Hf₃Zr₃GaBi₂ in No. 189 | DFT-r2SCAN | near-Fermi-level density of states (DOS, window half-width ≈ 0.2 eV): 0.347 states/eV per atom